LDA gives GaAl2BSb4 (R3m, No. 160) a cell volume (hexagonal axes, 24 atoms) of 611.9 Å³ and a volume per atom of 25.49 Å³.
PBEsol gives Zn2GeTe4 (I-42m, No. 121) a cell volume of 415.4 Å³ and a number of atoms in the cell of 14.
r2SCAN gives Ru2RhNi2Ti5 (R-3m, No. 166) a cell volume (hexagonal axes, 30 atoms) of 424.3 Å³.
rev-vdW-DF2 gives Sc2Bi2Te3 (R-3m, No. 166) a cell volume (hexagonal axes, 21 atoms) of 670.4 Å³.